PrAuSb2 (space group P4/nmm), Pr 3d core level, reference: fcc praseodymium, in space group 225 / DFT-r2SCAN / BE shift: 0.66 eV / ΔBE (initial-state contribution): 0.20 eV / core-hole screening contribution to the binding energy shift: 0.46 eV